Calculations on the NbP(001)/ZrSiO₄(110) interface, lattice match 2 with r²SCAN+rVV10 yield a shortest film–substrate distance of 2.09 angstrom and an interface dipole potential of -0.0508 eV.
Calculations on trigonal Rb₃KTc₂O₈ (P3̄m1) with HSE06 yield a calculated smallest direct gap of 1.54 eV.
With an independent-particle absorption spectrum (r²SCAN, shifted to HSE06's gap), we obtain for monoclinic In₃GaN₄ (Cm) a theoretical maximum solar cell efficiency for a film 50 nm thick of 14.7 % and a calculated offset of the absorption edge above Eg of 0.06 eV.
Calculations on the Cr 2p core level of Cr23C6 (Fm-3m) (reference: chromium, in space group 229) with r2SCAN yield a core-level binding energy referenced to the Fermi level of 573.69 eV, a BE shift of -0.57 eV, an initial-state shift of -0.52 eV and a screening correction to the initial-state core-level shift of -0.05 eV.
Calculations on Tl2Ac2PaS6 (C2/m) with HSE06 yield a calculated smallest direct gap of 2.30 eV.
Calculations on beta-TeO2 (Pbca) with r²SCAN+rVV10 yield an isochoric specific heat capacity (298 K) of 0.359 J/g·K.
Calculations on orthorhombic Ba₂Mg₅In₃ (Ibam) with r2SCAN yield a formation enthalpy of -0.30 eV/atom.
Calculations on monoclinic K₂CaThSe₄ (P2/m) (at 300 kelvin) with r²SCAN+rVV10 yield a 50% thermal conductivity accumulation frequency of 52 cm-1 and a 90% thermal conductivity accumulation frequency of 114 cm-1.